First-principles data

formula, space group, case, method, result
titanium(IV) sulfide, "P4₂/mnm, no. 136", at 4 GPa, PET-MAD-S 1.6 (machine-learned potential), lowest zone-center optical phonon frequency (negative if imaginary) -36.60 cm⁻¹
LaCd, "Cmcm, no. 63", -, SG4, lowest zone-center optical phonon frequency (negative if imaginary) 63.75 cm⁻¹
Ge6SSe4Te, P3m1, -, PET-OMat-S (machine-learned potential), lowest zone-center optical phonon frequency (negative if imaginary) 30.56 cm⁻¹; directionally averaged lattice thermal conductivity κL at 300 K 1.558 W m-1 K-1; lattice thermal conductivity perpendicular to the c axis at 300 K 1.887 W m-1 K-1; lattice thermal conductivity κL along c at 300 K 0.900 W m-1 K-1; mean κ_lat of the monoisotopic crystal at T = 300 K 1.574 W m-1 K-1
HgMgSe₂, "Pmc2₁, no. 26", -, DFT (PBEsol), lowest zone-center optical phonon frequency (negative if imaginary) 20.39 cm⁻¹